Within r²SCAN+rVV10, Ga2CaSe4 (No. 12) is found to have a unit cell volume of 380.9 Å³ and a number of atoms in the cell of 14.
NaKHOCl (No. 6) was studied in DFT-PBEsol, where its unit cell volume equals 178.2 Å³ and its number of atoms in the cell equals 10.
CuDy2O4 (No. 64) was studied in DFT-r2SCAN, where its unit cell volume equals 348.9 Å³ and its number of formula units Z equals 4.
ordered PdGe0.5Si0.5 (No. 123) was studied in DFT-PBEsol, where its unit cell volume (4 atoms) equals 58.02 Å³ and its volume per atom equals 14.51 Å³.
K2NiF4-type Ba2RuO4 (I4/mmm) was studied in vdW-DF-cx, where its unit cell volume (Z = 2) equals 207.9 Å³.
AlO2H (No. 31) was studied in r²SCAN+rVV10, where its unit cell volume equals 56.00 Å³ and its number of atoms in the cell equals 8.
InTlKBr3 (No. 44) was studied in PET-OMat-S (machine-learned potential), where its unit cell volume (12 atoms) equals 457.3 Å³ and its volume per atom equals 38.11 Å³.
Within SevenNet-l3i5+D3(BJ) (machine-learned potential), Sn5ZnO6 (Pm) is found to have a unit cell volume (12 atoms) of 209.5 Å³.
Within PET-OMat-S (machine-learned potential), NbNaS2 (No. 187) is found to have a unit cell volume (Z = 1) of 73.20 Å³ and a volume per atom of 18.30 Å³.
SnTi2SiO8 (No. 47) was studied in rigid-ion Morse (force field), where its unit cell volume equals 123.8 Å³ and its number of formula units Z equals 1.
InBiO4 (P2/c) was studied in DFT-HSE06, where its unit cell volume equals 155.3 Å³ and its number of formula units Z equals 2.
β-SnS (No. 63) was studied in HSE06+D3, where its unit cell volume (8 atoms) equals 180.7 Å³.